Simulation summary

rhombohedral Bi2Te3; CHGNet 0.3.0+D3(BJ) (machine-learned potential); unit-cell volume (hexagonal axes): 502.8 Å³; number of formula units Z: 3
AgAlO2 (I-42d); PBEsol; unit-cell volume (Z = 4): 200.5 Å³
CoB (F-43m); r²SCAN+rVV10; unit-cell volume (8 atoms): 81.76 Å³
Ba3Zn2In4 (C2/m); r2SCAN; unit-cell volume: 563.8 Å³; number of atoms in the cell: 18
TaW (P3m1); PBEsol; unit-cell volume (6 atoms): 102.5 Å³
Ni7Cr2O10 (C2/m); r²SCAN+U; unit-cell volume (38 atoms): 365.6 Å³; volume per atom: 9.620 Å³
B1 ZnTe; TM; unit-cell volume (8 atoms): 180.5 Å³; volume per atom: 22.56 Å³
Si4Ge3Sn (Cm); MACE-MPA-0 (machine-learned potential); unit-cell volume (16 atoms): 383.1 Å³
Ag4Al (Immm); r2SCAN; unit-cell volume: 168.0 Å³; number of atoms in the cell: 10
Cd2MnPaO6 (P-1); r²SCAN+U; unit-cell volume: 133.2 Å³; number of formula units Z: 1
Sr2CaRh2 (Immm); r2SCAN; unit-cell volume (10 atoms): 266.9 Å³
Pb6S5Se (P-6m2); PBEsol; unit-cell volume: 382.6 Å³; number of formula units Z: 1